indium tungsten oxide (In2WO4) (No. 164) by r2SCAN+U => cell volume 270.6 Å³, number of atoms in the cell 14
AlB4NP4 (R3m) by HSE06 hybrid DFT => volume of the conventional unit cell (hexagonal axes, Z = 3) 355.4 Å³
V-Cr compound VCr3 (No. 225) by r2SCAN meta-GGA => conventional cell volume (Z = 4) 205.1 Å³
CrGe2S3 (No. 71) by DFT (PBEsol) => unit cell volume 212.6 Å³, number of formula units Z 2, volume per atom 17.71 Å³
beryllium cadmium sulfide (BeCd3S4) (No. 121) by HSE06 hybrid DFT => volume of the unit cell 353.6 Å³, number of formula units Z 2, volume per atom 22.10 Å³
WTeMo2O12 (No. 107) by DFT (PBE) => cell volume V (Z = 2) 449.5 Å³
chalcopyrite AgAlSe2 (No. 122) by DFT-LDA => cell volume V (16 atoms) 380.6 Å³
RbNbS3 (Amm2) by MACE-MPA-0+D3(BJ) (machine-learned potential) (remark: doubtful: it relaxed to a cell whose proportions differ from the given one's by over 8%) => unit cell volume (Z = 2) 251.9 Å³
gallium aluminum arsenide (Ga2AlAs3) (No. 156) by SevenNet-l3i5 (machine-learned potential) => unit cell volume 142.7 Å³, number of atoms in the cell 6
KBrCl2 (No. 166) by PET-MAD-S 1.6 (machine-learned potential) => volume of the unit cell (hexagonal axes) 347.2 Å³, number of formula units Z 3
gallium lead oxide (GaPbO2) (No. 194) by DFT (PBE) => unit-cell volume (8 atoms) 162.4 Å³, volume per atom 20.30 Å³
HfCrPd6 (P4/mmm) by MACE-MPA-0 (machine-learned potential) => cell volume V 126.3 Å³, number of atoms in the cell 8, volume per atom 15.79 Å³
MgSc2Se2Te2 (No. 5) by r2SCAN meta-GGA => unit cell volume (Z = 2) 468.8 Å³
Ga3As2Sb (No. 156) by DFT (PBEsol) => conventional cell volume (Z = 1) 149.1 Å³
cadmium zinc selenide (CdZnSe2) (No. 160) by Stillinger-Weber (force field) => unit cell volume (hexagonal axes, 12 atoms) 301.0 Å³
Ti-W compound TiW3 (No. 71) by r2SCAN meta-GGA => unit-cell volume (Z = 2) 126.7 Å³, volume per atom 15.84 Å³
cadmium chloride (CdCl2) (No. 166) by PBE+D3(BJ) => unit cell volume (hexagonal axes) 223.7 Å³, number of atoms in the cell 9
Sc-Ir-Co compound Sc2IrCo (No. 225) by PET-OMat-S (machine-learned potential) => cell volume (Z = 4) 258.3 Å³
SnS (Pm-3m) by MS2 => unit cell volume (Z = 1) 42.65 Å³
SnZn3Te4 (P4/mmm) by DFT (PBE) => volume of the conventional unit cell (8 atoms) 210.2 Å³, volume per atom 26.27 Å³
cadmium telluride (CdTe) (No. 194) by r2SCAN meta-GGA => volume of the unit cell (4 atoms) 114.1 Å³, volume per atom 28.53 Å³
Mg-Au-Tl compound Mg4AuTl (No. 97) by HSE06 hybrid DFT => unit cell volume (12 atoms) 270.1 Å³, volume per atom 22.51 Å³
LiCa3N (Pm-3m) by r2SCAN+rVV10 => cell volume 122.8 Å³, number of formula units Z 1
lutetium silver oxide (Lu2AgO2) (No. 139) by r2SCAN meta-GGA => cell volume V 168.7 Å³, number of atoms in the cell 10